First-principles data

BaSrSb (barium strontium antimonide) (P4/nmm, no. 129) by r²SCAN -> cell volume V 244.2 Å³, number of formula units Z 2
ordered MgSe0.5S0.5 (Pna21, no. 33) by r²SCAN -> cell volume V 390.7 Å³, number of atoms in the cell 16
Sr3Au2Ga4 intermetallic (C2/m, no. 12) by r²SCAN -> unit cell volume (18 atoms) 451.1 Å³
TaNbW2S2O6 (Cm, no. 8) by PET-MAD-S 1.6 (machine-learned potential) -> unit cell volume (24 atoms) 315.5 Å³
Ti2NbSe6 (R-3) by rVV10 -> conventional cell volume (hexagonal axes) 609.3 Å³, number of atoms in the cell 27
CdSbS2Br (C2/m, no. 12) by HSE06+D3 -> cell volume (20 atoms) 470.2 Å³
gamma-TeO2 (P212121) by r²SCAN -> unit cell volume (Z = 4) 190.2 Å³
MnP-type NiSi by PET-OMat-S (machine-learned potential) -> cell volume 96.93 Å³, number of atoms in the cell 8, volume per atom 12.12 Å³
TiMoSi4 (titanium molybdenum silicide) (F222, no. 22) by HSE -> cell volume 325.1 Å³, number of atoms in the cell 24, volume per atom 13.55 Å³
MnRu15ZnGe15 (R3) by r2SCANh -> volume of the conventional unit cell (hexagonal axes, 96 atoms) 1356 Å³
Ta4W18SbP (P4mm, no. 99) by r²SCAN -> unit cell volume (24 atoms) 392.6 Å³, volume per atom 16.36 Å³
Bi4P4TeS5 (P2/m, no. 10) by AM05 -> unit cell volume (14 atoms) 347.9 Å³
Y2Ge2O7 (P21/m, no. 11) by r2SCAN+rVV10 -> unit cell volume (22 atoms) 297.9 Å³
Ti2SiN (R-3m, no. 166) by MS-PBEl -> unit cell volume (hexagonal axes, Z = 3) 151.5 Å³, volume per atom 12.63 Å³
Y2Pt3ZnSn4 intermetallic (P-4m2, no. 115) by r²SCAN -> unit cell volume (10 atoms) 215.5 Å³
AgZnInSeS2 (P1, no. 1) by r²SCAN -> volume of the unit cell 286.0 Å³, number of atoms in the cell 12, volume per atom 23.83 Å³